La₃₂CTe₂₃ [No. 82] (element: C) was studied in a learned potential, harmonic, at constant volume, without any electrons' part, on a structure that the potential relaxed and DFT didn't, where its harmonic heat capacity at 298 K by a learned potential equals 1361 J/(mol K). Y₂TaO₅ [No. 2] was studied in PET-MAD, harmonic, at constant volume, on a structure that the potential relaxed and DFT didn't, where its harmonic heat capacity at 298 K by a learned potential equals 156.8 J/(mol K). La3MoAs5 [P21/c] was studied in PET-MAD, harmonic, at constant volume, on a structure that the potential relaxed and DFT didn't, where its harmonic heat capacity at 298 K by a learned potential equals 215.1 J/(mol K). Ca₄AuSb₃ [No. 9] was studied in PET-MAD, harmonic, at constant volume, on a structure that the potential relaxed and DFT didn't, where its harmonic heat capacity at 298 K by a learned potential equals 192.8 J/(mol K). Within a learned potential, harmonic, at constant volume, without any electrons' part, on a structure that the potential relaxed and DFT didn't, Y₃Se₄ [No. 65] is found to have a harmonic heat capacity at 298 K by a learned potential of 166.6 J/(mol K). Mo₃As₅ [No. 12] was studied in PET-MAD, harmonic, at constant volume, on a structure that the potential relaxed and DFT didn't, where its harmonic heat capacity at 298 K by a learned potential equals 186.4 J/(mol K). Within PET-MAD, harmonic, at constant volume, on a structure that the potential relaxed and DFT didn't, CrHfO₅ [No. 92] is found to have a harmonic heat capacity at 298 K by a learned potential of 125.3 J/(mol K). Mn₃SiC [No. 63] was studied in a learned potential, harmonic, at constant volume, without any electrons' part, on a structure that the potential relaxed and DFT didn't, where its harmonic heat capacity at 298 K by a learned potential equals 101.5 J/(mol K). Within a learned potential, harmonic, at constant volume, without any electrons' part, on a structure that the potential relaxed and DFT didn't, olivine-type NaGdGeO₄ is found to have a harmonic heat capacity at 298 K by a learned potential of 135.1 J/(mol K). Within a learned potential, harmonic, at constant volume, on a structure that the potential relaxed and DFT didn't, AgCdBeInTe₄ [No. 7] is found to have a harmonic heat capacity at 298 K by a learned potential of 187.2 J/(mol K). KNa₂AlF₆ [No. 146] was studied in a learned potential, harmonic, at constant volume, without any electrons' part, on a structure that the potential relaxed and DFT didn't, where its harmonic heat capacity at 298 K by a learned potential equals 209 J/(mol K). Within PET-MAD, harmonic, at constant volume, on a structure that the potential relaxed and DFT didn't, BaHf₅Sn₃ [No. 71] is found to have a harmonic heat capacity at 298 K by a learned potential of 219.6 J/(mol K). Within PET-OMat, harmonic, at constant volume, on a structure that the potential relaxed and DFT didn't, SrY₂NiO₅ [No. 62] is found to have a harmonic heat capacity at 298 K by a learned potential of 188.1 J/(mol K). Within a learned potential, harmonic, at constant volume, without any electrons' part, on a structure that the potential relaxed and DFT didn't, LaCdAl [No. 12] is found to have a harmonic heat capacity at 298 K by a learned potential of 71.4 J/(mol K). Within a learned potential, harmonic, at constant volume, without any electrons' part, on a structure that the potential relaxed and DFT didn't, NaBiFeNbO₆ [No. 146] is found to have a harmonic heat capacity at 298 K by a learned potential of 199 J/(mol K). Within PET-MAD, harmonic, at constant volume, on a structure that the potential relaxed and DFT didn't, Nb₂Cu₂B [No. 12] is found to have a harmonic heat capacity at 298 K by a learned potential of 108.5 J/(mol K). Within PET-OMat, harmonic, at constant volume, on a structure that the potential relaxed and DFT didn't, CuHg₃AlO₅ [No. 4] is found to have a harmonic heat capacity at 298 K by a learned potential of 201 J/(mol K). Within a learned potential, harmonic, at constant volume, on a structure that the potential relaxed and DFT didn't, Ag [No. 194] is found to have a harmonic heat capacity at 298 K by a learned potential of 24.3 J/(mol K). Measurements on Ag (Fm-3m) find a heat capacity of 25.2 J/(mol K) (293 K, purest). Within a learned potential, harmonic, at constant volume, without any electrons' part, on a structure that the potential relaxed and DFT didn't, La₂Zr₂O₇ [No. 227] is found to have a harmonic heat capacity at 298 K by a learned potential of 219 J/(mol K). Within a learned potential, harmonic, at constant volume, on a structure that the potential relaxed and DFT didn't, Au [No. 225] is found to have a harmonic heat capacity at 298 K by a learned potential of 24.5 J/(mol K). When it is measured, the heat capacity is 25.6 J/(mol K) (fcc, 293 K). ordered Na₁.₅Li₀.₅BeF₄ [No. 15] (element: Na) was studied in a learned potential, harmonic, at constant volume, on a structure that the potential relaxed and DFT didn't, where its harmonic heat capacity at 298 K by a learned potential equals 136.5 J/(mol K). MgInN [No. 129] was studied in PET-MAD, harmonic, at constant volume, on a structure that the potential relaxed and DFT didn't, where its harmonic heat capacity at 298 K by a learned potential equals 60.3 J/(mol K). Within PET-OMat, harmonic, at constant volume, on a structure that the potential relaxed and DFT didn't, InRhVO₆ [No. 59] is found to have a harmonic heat capacity at 298 K by a learned potential of 167.4 J/(mol K). MnVO₄ [No. 12] was studied in a learned potential, harmonic, at constant volume, on a structure that the potential relaxed and DFT didn't, where its harmonic heat capacity at 298 K by a learned potential equals 108.0 J/(mol K).